Calculated properties

Pd3Cu2Au10 in Cm was studied in DFT-r2SCAN, where its cell volume (30 atoms) equals 488.1 Å³ and its volume per atom equals 16.27 Å³. Within rigid-ion Morse (force field), MgGeO3 (magnesium metagermanate) in I4/mcm is found to have a unit cell volume (20 atoms) of 195.3 Å³ and a volume per atom of 9.767 Å³. RbNaMgSb in P4/nmm was studied in DFT-r2SCAN, where its conventional cell volume equals 573.8 Å³, its number of atoms in the cell equals 16 and its volume per atom equals 35.86 Å³. Within optPBE-vdW, HgCPN in P21/m is found to have a cell volume V of 175.3 Å³ and a number of atoms in the cell of 8. Within optB88-vdW, CdTiGa2 in P4/mmm is found to have a unit cell volume (4 atoms) of 68.39 Å³. Within MACE-MPA-0 (machine-learned potential), MoPAs in Cmc21 is found to have a unit cell volume (12 atoms) of 186.6 Å³ and a volume per atom of 15.55 Å³. Mn2Fe2PdZn in P4/nmm was studied in DFT-r2SCAN, where its unit cell volume (Z = 2) equals 161.3 Å³. LaNiCoSn2 in P4/nmm was studied in PET-OMat-S (machine-learned potential), where its unit cell volume equals 205.4 Å³ and its number of atoms in the cell equals 10. Ag2ZrWO6 in R3 was studied in CHGNet 0.3.0+D3(BJ) (machine-learned potential), where its volume of the conventional unit cell (hexagonal axes) equals 413.6 Å³ and its number of atoms in the cell equals 30. Rh2ZnIn in P4/mmm was studied in optB88-vdW, where its unit cell volume (4 atoms) equals 61.17 Å³. ZnSnO3 (zinc metastannate) in R3c was studied in rigid-ion Morse (force field), where its unit cell volume (hexagonal axes) equals 330.9 Å³, its number of formula units Z equals 6 and its volume per atom equals 11.03 Å³. Within DFT-r2SCAN, RuSi (ruthenium monosilicide) in Pnma is found to have a cell volume (8 atoms) of 107.4 Å³. CuAu7Al2 in I4/mmm was studied in DFT-r2SCAN, where its cell volume V equals 350.2 Å³ and its number of atoms in the cell equals 20. La4Pb2O in I4/mmm was studied in DFT-r2SCAN, where its unit cell volume equals 425.3 Å³ and its number of formula units Z equals 2. Y2GaSn2 in C2/m was studied in DFT-r2SCAN, where its cell volume (10 atoms) equals 255.3 Å³. Within WC, Au4Ga7Al in Amm2 is found to have a cell volume V of 457.0 Å³ and a number of formula units Z of 2. Within vdW-DF3-opt2, CsTlZrF6 in P312 is found to have a conventional cell volume of 205.2 Å³ and a number of formula units Z of 1. BaCdPt2In in F222 was studied in DFT-HSE06, where its cell volume V equals 482.7 Å³ and its number of atoms in the cell equals 20. Within r2SCAN+D4, LuI3 (lutetium iodide) in P63/mmc is found to have a volume of the unit cell (Z = 2) of 390.4 Å³ and a volume per atom of 48.80 Å³. YSc3In2N6 in P3m1 was studied in DFT-PBEsol, where its unit cell volume equals 145.5 Å³ and its number of formula units Z equals 1. Y3Si6N11 in P4bm was studied in DFT-r2SCAN, where its unit cell volume equals 475.2 Å³ and its number of formula units Z equals 2. ScS2 in C2/m was studied in DFT-PBEsol, where its unit cell volume (Z = 4) equals 227.4 Å³. Rb2MnFeC6N6 in Fm-3m was studied in SevenNet-0 (machine-learned potential), where its unit-cell volume equals 1012 Å³ and its number of formula units Z equals 4. SrNiH6 in R-3m was studied in DFT (LDA), where its cell volume V (hexagonal axes, Z = 3) equals 204.8 Å³. Within DFT-r2SCAN, Au8Zn2Sb in C2/m is found to have a cell volume V (Z = 2) of 394.0 Å³. Within r2SCAN+rVV10, Cu2AlS2Cl in I-4m2 is found to have a cell volume V (12 atoms) of 221.3 Å³. Within DFT-r2SCAN, Ir2CoPt in R3m is found to have a volume of the unit cell (hexagonal axes, 12 atoms) of 165.7 Å³ and a volume per atom of 13.81 Å³. Within DFT-r2SCAN, Sc3Hf4NbN8 in P4/mmm is found to have a volume of the unit cell of 181.4 Å³ and a number of atoms in the cell of 16. Within DFT-r2SCAN, scheelite-type strontium chromate is found to have a volume of the conventional unit cell of 331.9 Å³ and a number of atoms in the cell of 24. BeSnSb2 in I-42d was studied in DFT-PBEsol, where its cell volume (Z = 4) equals 442.4 Å³ and its volume per atom equals 27.65 Å³. Within r2SCAN+U, PbFe2O4 in Ama2 is found to have a unit cell volume (Z = 4) of 439.6 Å³ and a volume per atom of 15.70 Å³. BaTiS3 in Cmc21 was studied in r2SCANh, where its unit cell volume equals 466.8 Å³, its number of atoms in the cell equals 20 and its volume per atom equals 23.34 Å³.